DFT results

At the r2SCAN meta-GGA level, trigonal GaCo3Fe2 [P-3m1] shows a ΔE_f of -0.25 eV per atom. At the HSE06 hybrid DFT level, TaNb6VC4 [P3m1] shows a ΔE_f of -0.66 eV per atom.